First-principles data

We ran r2SCAN + spin-orbit coupling on holes in monoclinic Li2ZnSnS4 (Pc, monoclinic) and found that its Seebeck coefficient at 300 K (doping 1e+18 per cm³) is 567 μV/K, its Seebeck coefficient at 300 K (doping 1e+19 per cm³) is 372 μV/K, its Seebeck coefficient at 300 K (doping 1e+20 per cm³) is 199 μV/K and its Seebeck coefficient at 300 K (doping 1e+21 per cm³) is 84 μV/K.